Computed values

We ran r2SCAN meta-GGA on Zr2TaOs5B2 in P4/mbm, #127 and found that its area fraction of {001} facets in the Wulff shape is 0.0 %.